Computed values

tetragonal AgGaGeSe4 [#82] by r2SCAN+rVV10 and r2SCAN (remark: signs depend on the cell's orientation) => d14 4.5 pC/N, d15 -0.4 pC/N, d31 1.4 pC/N, d36 3.5 pC/N
rhombohedral Pb4SnS2Se3 [#166], (0001)-plane biaxial strain: +1% by DFT-r2SCAN => average volume per atom 28 Å3/atom
orthorhombic scandium niobate [#65], +1.6% uniaxial deformation along [100], cell otherwise fixed by DFT-PBEsol => mean NN distance 2.005 Å, shortest O nearest-neighbour distance 1.970 Å, longest O bond length in the first coordination shell 2.140 Å
henmilite (Ca2Cu[B(OH)4]2(OH)4) [P-1] by DFT-r2SCAN => hole eff. mass (7° from [110]) 50 m_0
orthorhombic ZrTa2C3 [#71] by DFT-r2SCAN => wavenumber of the lowest-lying optical phonon at the Brillouin zone centre (negative if imaginary) 119.2 cm-1
monoclinic ordered PtTe1.5Se0.5 [#12] by r2SCAN+rVV10 => G-modulus 33.7 GPa, Young's modulus E 84.1 GPa, Poisson coefficient 0.25, crystallographic density Dx 9.86 g/cc, hydrostatic bulk modulus 42.0 GPa, universal anisotropy index (5G_V/GR + KV/KR − 6) 3.1
In in the Cu matrix (T = 800 K) by DFT-r2SCAN => free energy of solute segregation to grain boundaries -0.536 eV, GB segregation energy at the energetically preferred site -0.925 eV, excess volume per solute atom 9.81 Å3
Si-wadeite (potassium tetrasilicate), electron transport by HSE06 + spin-orbit coupling => S (900 K, doping 1e+18 cm⁻³) -537 uV/K, S (900 K, doping 1e+19 cm⁻³) -340 uV/K, S (900 K, doping 1e+20 cm⁻³) -159 uV/K
Cu3O4 [Ibam] by DFT-r2SCAN => logarithmic volume derivative of the magnetic moment -0.24, hydrostatic bulk modulus 64.1 GPa
rhombohedral Ba2TiTaS6 [#166] by DFT-HSE06 => calculated E_gap 0.6 eV
gallium nitride, gallium monovacancy next to a substitutional fluorine impurity at the nitrogen site (V_Ga–F_N) by DFT-HSE06 (remark: another spin is within 0.1 eV) => total magnetisation (charge state +2) 1 μB, total magnetisation (charge state +1) 2 μB
Zr2TiNi4Sb4 [I-42m] by r2SCAN + spin-orbit coupling => valence-band spin splitting 4 meV, VB spin-splitting coefficient α 0.17 eV Å, magnitude of the conduction-band spin splitting 0.00 meV
cubic Ni2In [#227] by OFR2 => density of states within about 0.2 eV of the Fermi energy 1.259 states/eV per atom
scheelite-type scandium vanadate, substitutional magnesium impurity at the scandium site (Mg_Sc) by DD-RSH-CAM => E(1+/1-) - E_VBM 1.59 eV, E_CBM - E(1+/1-) 3.32 eV
cubic CmIr2 [#227] by DFT-r2SCAN => size of the spin moment μS per curium atom with spin-orbit interaction included 6.69 μB, net μ_spin (SOC) 6.76 μB per formula unit
monoclinic AgVAsO6 [#15], at a temperature of 600 K by DFT-r2SCAN => frequency at 50% cumulative lattice thermal conductivity for 100 nm grains 74 cm-1, frequency at 90% cumulative lattice thermal conductivity for 100 nm grains 210 cm-1
tetragonal TaNb2Si2 (100) [#127], 10.0 Å thin film by optB88-vdW => density of states within about 0.2 eV of the Fermi energy 0.624 states/eV per atom
tetragonal Ce2FeIr3Si4 [#115] by DFT-r2SCAN => Drude plasma frequency 1.52 eV, rms Fermi velocity ⟨v_F²⟩^(1/2) 1.84 ×10⁵ m/s, bulk resistivity × electron mean free path 45.3 ×10⁻¹⁶ Ω m², lowest Drude plasma frequency 1.34 eV, maximum plasma energy ħω_p 1.82 eV, ρ × λ (best axis) 36.7 ×10⁻¹⁶ Ω m²
rhombohedral Ni(OH)Cl [#160] by DFT-HSE06 => calculated E_gap 4.5 eV
Ga2AsP(100) [P-4m2] [zincblende (110)] covered by V3Sb(110) [Pm-3n] by r2SCAN+rVV10 (remark: this method failed a lab check: work of separation) => interfacial work of separation 3.88 J m-2
orthorhombic Ti5MoFe6 [#71] by PBEsol+DMFT => max. long-lived d moment (PM state) 0.463 μB, largest unscreened (instantaneous) d-shell local moment 1.772 μB, quasiparticle mass renormalization 1.506
Ca5In2As6 [Pbam] by r2SCAN+rVV10 => Vzz(In) 9.21 ×10²¹ V/m², In-site field-gradient asymmetry parameter 0.24, size of the In NMR quadrupolar coupling CQ 172 MHz, highest ν_NQR(In) 28.5 MHz
monoclinic KCe2Br6 [#12] by r2SCAN+U => energy above hull (E_hull) 32 meV/atom, crystallographic density Dx 3.64 g/cc
CdNpI6 [P-31m] by r2SCAN+rVV10 => ΔHf -0.9 eV/atom
orthorhombic Ca2Ru2O7 [#46], at a temperature of 300 K by DFT-r2SCAN => κL along a 2.4 W m⁻¹ K⁻¹, lattice thermal conductivity κl in the b direction 2.0 W m⁻¹ K⁻¹, c-axis lattice thermal conductivity 2.1 W m⁻¹ K⁻¹
triclinic In3AsSe6 [#2], selenium on the indium site (Se_In), 2i site at (0.35, 0.64, 0.64), under the growth conditions most favorable for the defect by r2SCAN+rVV10 with HSE06 band edges => formation energy ΔEf with the Fermi level at the center of the bandgap 1.03 eV
cubic Al3Si [#221], spin-orbit: if heavy by r2SCAN with the coupling to phonons => Sommerfeld constant from r2SCAN with any spin-orbit coupling correction included 6.55 mJ/(mol K²)
NH6AsO4 [I-42d] by MS2 => ΔHf -0.9 eV/atom [measured: formation enthalpy -251.47 kcal/mol, or -0.90873 eV/atom (298 K)]
Al2O3(100) [C2/m] covered by Cr3C2(001) [Pnma] by r2SCAN+rVV10 (remark: this method failed a lab check: work of separation) => interfacial work of separation 1.73 J m-2
alpha-quartz SiO2 [P3221], (0001) surface, ending in O over Si, from the bulk band edges by DFT-r2SCAN => surface electron affinity 3.9 eV [measured: SiO2 (amorphous): surface electron affinity 0.9 eV (300 K, approximate)]
Ca4ZnIn2 [R-3m] by DFT-r2SCAN => Drude plasma frequency 2.61 eV, rms Fermi velocity ⟨v_F²⟩^(1/2) 3.35 ×10⁵ m/s, bulk resistivity × electron mean free path 27.2 ×10⁻¹⁶ Ω m², lowest Drude plasma frequency 2.37 eV, maximum plasma energy ħω_p 2.72 eV, ρ × λ (best axis) 25.2 ×10⁻¹⁶ Ω m²
triclinic Ca3Mn2W2O12 [#1] by r2SCAN+U => elastic constant C44 90.2 GPa, elastic constant C55 78.3 GPa, elastic constant C66 73.7 GPa, elastic constant C14 7.1 GPa, elastic constant C15 -6.6 GPa, elastic constant C16 -24.8 GPa